1. Ga3ZnAg4 [No. 71]: r2SCAN meta-GGA unit cell volume 271.4 Å³, number of formula units Z 2
2. Zn2SrBaSi2 [No. 187]: DFT (PBEsol) volume of the unit cell 587.8 Å³, number of formula units Z 4
3. Li2HfO3 (lithium hafnate) [No. 71]: MACE-MPA-0 (machine-learned potential) unit cell volume (Z = 2) 119.7 Å³
4. In4SbBi3 [P-43m]: r2SCAN meta-GGA cell volume 301.5 Å³, number of formula units Z 1
5. Zn3CaS2Se2 [No. 38]: DFT-LDA unit cell volume 340.9 Å³, number of atoms in the cell 16
6. LuHf2ZrN5 [Cmcm]: r2SCAN meta-GGA unit-cell volume (36 atoms) 447.8 Å³
7. Cu4Ti3 [No. 139]: HISS unit cell volume (14 atoms) 193.2 Å³, volume per atom 13.80 Å³
8. AlGa2In2N5 [No. 20]: DFT (PBE) unit cell volume 524.6 Å³, number of formula units Z 4, volume per atom 13.11 Å³
9. KNiO2 [P4/nmm]: r2SCAN+U volume of the unit cell (Z = 2) 114.4 Å³, volume per atom 14.30 Å³
10. BiO(NO3) (bismuthyl nitrate) [No. 39]: r2SCAN+D4 volume of the conventional unit cell (Z = 4) 318.2 Å³
11. GaSi3C3N [No. 6]: r2SCAN meta-GGA unit-cell volume 84.16 Å³, number of atoms in the cell 8
12. Co2CeGeC [No. 63]: r2SCAN meta-GGA cell volume V 280.4 Å³, number of atoms in the cell 20, volume per atom 14.02 Å³
13. Au2La [No. 191]: DFT (PBEsol) volume of the conventional unit cell (Z = 1) 69.92 Å³, volume per atom 23.31 Å³
14. α-lithium nitride: PET-MAD-S 1.6 (machine-learned potential) unit cell volume 43.58 Å³, number of formula units Z 1, volume per atom 10.90 Å³
15. Ga2In2Se3Te [No. 156]: r2SCAN+D3(BJ) volume of the unit cell 455.0 Å³, number of formula units Z 2, volume per atom 28.44 Å³
16. TiZrBa2O6 [No. 123]: DFT (PBE) volume of the unit cell 140.9 Å³, number of formula units Z 1, volume per atom 14.09 Å³
17. LaTa2Ru3 [P4/mmm]: r2SCAN meta-GGA conventional cell volume 214.2 Å³, number of atoms in the cell 12
18. CrSr2BaF8 [No. 2]: r2SCAN meta-GGA unit cell volume (12 atoms) 198.0 Å³
19. Si2Te [No. 13]: optB86b-vdW cell volume V (Z = 2) 151.6 Å³
20. BaSrPdGa [R3m]: DFT (PBEsol) cell volume (hexagonal axes) 418.8 Å³, number of atoms in the cell 12, volume per atom 34.90 Å³
21. AlGa2Lu2N5 [No. 107]: MACE-MPA-0 (machine-learned potential) unit-cell volume 225.3 Å³, number of formula units Z 2
22. Zn4Cd2SeTe5 [No. 156]: DFT (PBEsol) unit cell volume 345.5 Å³, number of atoms in the cell 12, volume per atom 28.79 Å³
23. Pd2Nb5 [No. 139]: rMS-RPBEl unit cell volume (14 atoms) 238.3 Å³
24. SnCdO2 [No. 99]: MACE-MPA-0+D3(BJ) (machine-learned potential) volume of the unit cell 64.22 Å³, number of formula units Z 1, volume per atom 16.06 Å³
25. Sc2GeSnO7 [Cm]: rigid-ion Morse (force field) (remark: doubtful: it relaxed to a cell whose proportions differ from the given one's by over 8%) cell volume V 306.1 Å³, number of atoms in the cell 22
26. Co2ThP2 [No. 129]: r2SCAN meta-GGA unit cell volume 146.7 Å³, number of formula units Z 2
27. PtSnHf2S8 [No. 156]: r2SCAN+rVV10 unit cell volume 259.4 Å³, number of formula units Z 1, volume per atom 21.62 Å³
28. Na2MnInS4 [P2/m]: r2SCAN meta-GGA unit-cell volume 158.5 Å³, number of atoms in the cell 8
29. Rh2GdSi2 [No. 139]: vdW-DF3-opt2 volume of the unit cell (Z = 2) 164.1 Å³
30. VAg2PO6 [No. 12]: PET-MAD-S 1.6 (machine-learned potential) conventional cell volume (40 atoms) 490.3 Å³
31. Zn2SnSiN4 [I-4]: r2SCAN+D3(BJ) unit cell volume 186.2 Å³, number of atoms in the cell 16
32. HgZnSSe [P3m1]: DFT (PBEsol) unit cell volume (4 atoms) 95.56 Å³